Simulation summary

tetragonal YAgSe₂ (#113) / SevenNet-0 (machine-learned potential) / conventional cell volume: 201.9 Å³ / number of formula units Z: 2 / volume per atom: 25.23 Å³
tetragonal silicon(IV) oxide (#141) / SevenNet-l3i5 (machine-learned potential) / volume of the unit cell (12 atoms): 105.9 Å³
tetragonal ordered Mg₀.₂Hg₀.₄Cd₀.₄Te (#119) / r2SCAN+rVV10 / unit cell volume (20 atoms): 688.0 Å³ / volume per atom: 34.40 Å³
orthorhombic La₂Ir₂Cu (#71) / PET-OMat-S (machine-learned potential) / cell volume V: 216.6 Å³ / number of formula units Z: 2
rhombohedral ordered Hf₀.₂₅Zr₀.₇₅Se₂ (#166) / PBEsol / unit cell volume (hexagonal axes, 36 atoms): 761.9 Å³
monoclinic TbEr₃Br₆ (#10) / r2SCAN+rVV10 / volume of the conventional unit cell (20 atoms): 577.0 Å³
Mg4ZnSTeSe3 (P1) / r2SCAN / cell volume: 259.9 Å³ / number of atoms in the cell: 10 / volume per atom: 25.99 Å³
laffittite (AgHgAsS₃) / r2SCAN+D3(BJ) / unit cell volume: 526.7 Å³ / number of atoms in the cell: 24 / volume per atom: 21.94 Å³
rock-salt lead monotelluride / PBEsol, at 300 K with vibrations, on the crystal relaxed again in that / unit cell volume: 272.0 Å³ / number of formula units Z: 4
tetragonal CdTiGa₂ (#123) / r2SCAN / cell volume (Z = 1): 66.76 Å³
orthorhombic ordered BaSc₂OsSn₀.₅Ge₀.₅ (#51) / r2SCAN / unit-cell volume: 509.0 Å³ / number of atoms in the cell: 20
tetragonal SrCaS₆ (#81) / r2SCAN / conventional cell volume: 172.4 Å³ / number of formula units Z: 1
cubic AgWO₃ (#221) / r2SCAN / unit cell volume: 59.15 Å³ / number of atoms in the cell: 5
hexagonal Al₂SeS (#187) / LDA / cell volume: 178.3 Å³ / number of formula units Z: 2
tetragonal ordered Si₀.₅Ge₀.₅O₂ (#82) / rigid-ion Morse (force field) (remark: doubtful) / cell volume (12 atoms): 226.4 Å³
MgZrAu (P4/nmm) / EAM (force field) / cell volume V (6 atoms): 127.3 Å³